1. PbCaHf2O6 (#123): PBE unit cell volume (10 atoms) 140.5 Å³
2. Ag2BaO4 (I41/amd): r2SCAN unit cell volume (Z = 4) 482.7 Å³
3. RhNiCuAl3 (#38): HSE06 volume of the conventional unit cell (12 atoms) 157.8 Å³, volume per atom 13.15 Å³
4. YFeC (#129): PBE conventional cell volume 89.04 Å³, number of formula units Z 2
5. palladium antimonide (PdSb) (#11): r2SCAN cell volume (Z = 2) 79.48 Å³, volume per atom 19.87 Å³
6. RaCu9Al4 (#140): r2SCAN unit cell volume 843.9 Å³, number of formula units Z 4, volume per atom 15.07 Å³
7. KMgLaWO6 (F-43m): PBE unit cell volume (Z = 4) 506.0 Å³
8. arsenopyrite-type RuSbS: PET-OMAD-S (machine-learned potential) unit cell volume (12 atoms) 216.7 Å³
9. KLi6PtO6 (#166): r2SCAN unit cell volume (hexagonal axes, Z = 3) 410.8 Å³
10. VRh2Ga (#225): MS-PBEl unit cell volume (16 atoms) 219.9 Å³
11. ScMg2Rh3 (#164): r2SCAN volume of the unit cell (Z = 1) 91.68 Å³, volume per atom 15.28 Å³
12. BaPt2Au3 (#191): LDA conventional cell volume 119.1 Å³, number of atoms in the cell 6